First-principles data

r2SCAN run on Sc2MgPd5 (Pbam) finished: average volume of scandium atoms by Bader partitioning = 10.2 Å3, average volume of magnesium atoms by Bader partitioning = 5.5 Å3, average volume of palladium atoms by Bader partitioning = 20.6 Å3
HISS run on Zn2Cu (P4/nmm), -2.4% biaxial strain in the (001) plane finished: lowest Γ-point phonon frequency excluding acoustic modes (imaginary reported as negative) = 83.78 cm^-1
r2SCAN run on Nb2Rh3Pt3 (Pmmm) finished: (ρλ)_max (worst transport axis) = 19.1 ×10⁻¹⁶ Ω m²
r2SCAN+rVV10 run on LuPSe4 (P-1) finished: hole effective mass at 6° from the normal to the ac plane = 0.78 m_e, mh* (9° from c) = 1.6 m_e, hole effective mass at 8° from the a axis = 3.6 m_e